CaLaCo (space group C2/m)
functional: r²SCAN+rVV10
states at the Fermi level: 0.77 per eV per atom

SmTe3 (space group Cmcm)
functional: r²SCAN+rVV10
states at the Fermi level: 0.20 per eV per atom

Y3Sb2As (space group I4/mmm)
functional: r²SCAN+rVV10
states at the Fermi level: 0.11 per eV per atom

Ba6IrO2 (space group C2/c)
functional: r²SCAN+rVV10
states at the Fermi level: 0.46 per eV per atom

Y8CuGe5 (space group I-4)
functional: r2SCAN meta-GGA
states at the Fermi level: 0.43 per eV per atom

Ca2Pd6Zn9 (space group P6/mmm)
functional: r2SCAN meta-GGA
states at the Fermi level: 0.31 per eV per atom

ZrTaB2 (space group Amm2)
functional: r2SCAN meta-GGA
states at the Fermi level: 0.31 per eV per atom

InTi2F8 (space group Immm)
functional: r²SCAN+U
states at the Fermi level: 0.16 per eV per atom